Simulation summary

formula  space group  system  method  result
AlNi$_{4}$Si$_{3}$  R3  -  r2SCAN, at 300 K with vibrations  phonon-corrected volume V at 300 K from the r2SCAN meta-GGA 11.39 Å³ per atom
GaN  -  nitrogen–indium complex (N$_\text{i}$–In$_\text{Ga}$)  r2SCAN  (2+/+) thermodynamic transition level above the valence band edge -0.07 eV; (+/0) thermodynamic transition level above the valence band edge 1.43 eV